First-principles data

Calculations on As2 Si1 Ti3 Zr3 in P-62m with PBEsol+DMFT yield an electronic heat capacity coefficient γ of 8.019 mJ/(mol K²).